Calculated properties

Ir2Ni5Pt7Ag2 [I-42m] by r2SCAN meta-GGA (remark: doubtful) → cell volume (32 atoms) 451.0 Å³
Cu4MoWSe8 [I-4m2] by rev-vdW-DF2 → cell volume (28 atoms) 665.3 Å³
V12AlSn3 [Fm-3] by HISS → cell volume 919.9 Å³, number of formula units Z 4
Fe$_5$Co$_2$Pt$_2$Ni [P4/mmm] by GGA-PBEsol → cell volume 119.2 Å³, number of atoms in the cell 10
Cd2ScSbO6 [P21/c] by r2SCAN meta-GGA → cell volume (20 atoms) 238.6 Å³
PbSi$_5$ [C2/m] by PET-OMAD-S (machine-learned potential) → cell volume 545.2 Å³, number of formula units Z 4
W [Im-3m] by SevenNet-0 (machine-learned potential) → cell volume (2 atoms) 32.46 Å³
Au$_5$Bi [R32] by DFT-LDA → cell volume (hexagonal axes, 18 atoms) 327.5 Å³
SmInS$_3$ [Pnma] by r2SCAN meta-GGA → cell volume 422.6 Å³, number of formula units Z 4
La$_3$Pt$_7$Pd$_2$ [R$\bar{3}$m] by SG4 → cell volume (hexagonal axes) 673.1 Å³, number of atoms in the cell 36
Th$_3$Pt$_4$Sb$_4$ [I$\bar{4}$2m] by r2SCAN+rVV10 → cell volume (22 atoms) 600.6 Å³
TiNiCu$_2$ [F$\bar{4}$3m] by r2SCAN meta-GGA → cell volume (Z = 4) 196.3 Å³
TiW$_3$S$_7$Se [P3m1] by GFN1-xTB (tight binding) (remark: doubtful: it relaxed to a cell whose proportions differ from the given one's by over 8%) → cell volume 204.2 Å³, number of atoms in the cell 12
1T-niobium disulfide [P$\bar{3}$m1] by r2SCAN+D3(BJ) → cell volume 57.85 Å³, number of formula units Z 1
ThOSe [P4/nmm] by SevenNet-l3i5 (machine-learned potential) → cell volume (Z = 2) 116.1 Å³
cesium selenide [P4/mmm] by rev-vdW-DF2 → cell volume 590.2 Å³, number of formula units Z 4, volume per atom 49.18 Å³
TaCu3 [P4/mmm] by GGA-PBEsol → cell volume 51.99 Å³, number of atoms in the cell 4
BaCo2Ge2 [I4/mmm] by r2SCAN meta-GGA → cell volume (10 atoms) 201.8 Å³, volume per atom 20.18 Å³
Ca$_2$Ag$_8$ZnHg [P$\bar{6}$m2] by r2SCAN meta-GGA → cell volume 250.0 Å³, number of atoms in the cell 12
tephroite (manganese orthosilicate) by HSE06 hybrid DFT → cell volume 325.1 Å³, number of atoms in the cell 28
Pb$_2$Sn$_2$Te$_3$Se [Cm] by PET-OMAD-S (machine-learned potential) → cell volume 495.2 Å³, number of atoms in the cell 16
RuNiIrAl$_2$ [I4mm] by MACE-MPA-0 (machine-learned potential) (remark: doubtful: it relaxed to a cell whose proportions differ from the given one's by over 8%) → cell volume (Z = 2) 133.8 Å³
CoFe [Cmmm] by EAM (force field) → cell volume (Z = 2) 45.41 Å³
CmWO$_3$N [Cc] by r2SCAN+rVV10 → cell volume 318.2 Å³, number of atoms in the cell 24, volume per atom 13.26 Å³
CuAuAgIn [I-4m2] by HISS → cell volume (Z = 2) 136.4 Å³
In$_4$AlSbP$_4$ [Imm2] by r2SCAN+D3(BJ) → cell volume 518.9 Å³, number of atoms in the cell 20
ScMnPb [P6$_3$/mmc] by HSE06 hybrid DFT (remark: doubtful) → cell volume 131.4 Å³, number of formula units Z 2, volume per atom 21.90 Å³
MgZnPbSnS$_4$ [P2/m] by MACE-MPA-0 (machine-learned potential) → cell volume 171.7 Å³, number of atoms in the cell 8
HoCoFeCl$_7$ [P$\bar{1}$] by r2SCAN+U+rVV10 → cell volume 518.2 Å³, number of formula units Z 2
LiCu$_3$ZrSe$_4$ [P$\bar{4}$3m] by SevenNet-0 (machine-learned potential) → cell volume 200.5 Å³, number of formula units Z 1
Ti$_2$Ni$_4$Zn$_3$ [C2/m] by r2SCAN meta-GGA → cell volume (18 atoms) 223.2 Å³
W$_2$MoVO$_8$ [Cmm2] by GGA-PBEsol → cell volume 254.9 Å³, number of formula units Z 2